DFT results

Q: What does SOGGA give for pyrite-type tin(IV) oxide?
A: The cell volume V is 133.3 Å³, the number of atoms in the cell is 12 and the volume per atom is 11.10 Å³.

Q: What does SevenNet-0 (machine-learned potential) give for NbMo2Ru3 [P-6m2]?
A: The cell volume V is 92.49 Å³ and the number of formula units Z is 1.

Task: estimate the r2SCAN meta-GGA result for Sc2CoNi3Si4 [P-4m2].
Answer: cell volume V 137.0 Å³, number of formula units Z 1 and volume per atom 13.70 Å³

Task: estimate the MACE-MPA-0 (machine-learned potential) result for SrNiSnGe2 [I4mm].
Answer: cell volume V (10 atoms) 216.0 Å³

Q: What does OFR2 give for Hf3NbNi2 [Fmm2]?
A: The cell volume V (Z = 4) is 401.0 Å³.

Q: What does PET-MAD-S 1.6 (machine-learned potential) give for Fr2Rb6Te3Se [Fmm2]?
A: The cell volume V is 2485 Å³ and the number of atoms in the cell is 48.

Task: estimate the PET-OMat-S (machine-learned potential) result for VMoCoNi3 [C2].
Answer: cell volume V (Z = 2) 141.7 Å³

Q: What does r2SCAN meta-GGA give for GdRh3H4 [Pm-3n]?
A: The cell volume V (Z = 2) is 156.6 Å³.

Q: What does r²SCAN+rVV10 give for TlAgUS3 [Cmcm]?
A: The cell volume V (24 atoms) is 584.6 Å³ and the volume per atom is 24.36 Å³.

Task: estimate the HSE12s result for delta1-molybdenum mononitride.
Answer: cell volume V 19.50 Å³ and number of atoms in the cell 2

Q: What does r²SCAN+U give for CaFe3O5 [Cmcm]?
A: The cell volume V is 385.6 Å³ and the number of atoms in the cell is 36.

Q: What does PET-OMAD-S (machine-learned potential) give for BaCaSTe [P21/m]?
A: The cell volume V is 249.7 Å³ and the number of atoms in the cell is 8.

Task: estimate the rVV10 result for HfPbSe3Te [P3m1].
Answer: cell volume V 172.4 Å³ and number of atoms in the cell 6

Task: estimate the r²SCAN+rVV10 result for CoO(OH)·H2O [Cm].
Answer: cell volume V (Z = 2) 97.44 Å³

Task: estimate the GGA-PBEsol result for HfV8W3 [P3m1].
Answer: cell volume V 171.1 Å³, number of atoms in the cell 12 and volume per atom 14.26 Å³

Q: What does HSE06 hybrid DFT give for La7Ti8Sb8O45(TeO3) [P1]?
A: The cell volume V is 972.7 Å³ and the number of formula units Z is 1.

Task: estimate the r2SCAN meta-GGA result for Y2RuAl4Ge2 [I4/mmm].
Answer: cell volume V (Z = 2) 345.6 Å³

Q: What does GGA-PBEsol give for beta-gallium sesquioxide [C2/m]?
A: The cell volume V (Z = 4) is 210.8 Å³.

Task: estimate the r²SCAN+rVV10 result for Cu2ZnSiTe3S [Cm].
Answer: cell volume V (Z = 2) 382.1 Å³

Task: estimate the r2SCAN meta-GGA result for KCu2H3O2(SO4)2 [C2/m].
Answer: cell volume V 380.2 Å³ and number of formula units Z 2

Task: estimate the r²SCANh result for TiV2O7 [Pa-3].
Answer: cell volume V (Z = 4) 622.4 Å³ and volume per atom 15.56 Å³

Q: What does GGA-PBEsol give for CdNi [R-3m]?
A: The cell volume V (hexagonal axes) is 267.9 Å³ and the number of formula units Z is 9.

Q: What does GGA-PBEsol give for Ta2MoPd [P4/mmm]?
A: The cell volume V is 65.15 Å³ and the number of atoms in the cell is 4.

Task: estimate the r2SCAN meta-GGA result for La2ScCrO6 [C2/c].
Answer: cell volume V (80 atoms) 997.6 Å³ and volume per atom 12.47 Å³

Task: estimate the r2SCAN meta-GGA result for Au3Al2 [Pnma].
Answer: cell volume V (20 atoms) 349.2 Å³ and volume per atom 17.46 Å³

Task: estimate the rigid-ion Morse (force field) result for BaCaZr2O6 [Imm2].
Answer: cell volume V 280.7 Å³ and number of atoms in the cell 20

Task: estimate the SCAN result for InGaO3 II.
Answer: cell volume V 114.8 Å³ and number of atoms in the cell 10

Task: estimate the r2SCAN meta-GGA result for NaPt2Se3 [R-3m].
Answer: cell volume V (hexagonal axes) 833.1 Å³ and number of atoms in the cell 36

Task: estimate the r²SCAN+rVV10 result for NbPdTe4 [Cm].
Answer: cell volume V (Z = 2) 316.3 Å³

Task: estimate the r2SCAN meta-GGA result for Sc3Se2S [Immm].
Answer: cell volume V (Z = 2) 234.1 Å³

Q: What does SevenNet-l3i5 (machine-learned potential) give for HfWO4 [Pc]?
A: The cell volume V is 140.9 Å³ and the number of atoms in the cell is 12.

Q: What does r²SCAN+U give for Na3Cr5O8 [P63/mmc]?
A: The cell volume V is 335.7 Å³ and the number of formula units Z is 2.